Calculated properties

| Formula | Space group | System | Theory | XPS chemical shift [eV] | Initial-state core-level shift [eV] | Final-state contribution to the core-level shift [eV] |
|---|---|---|---|---|---|---|
| rhombohedral RbTmO2 | R-3m | Tm(3d) photoemission peak, reference: thulium, in space group 194 | r2SCAN meta-GGA | -1.01 | -3.76 | 2.75 |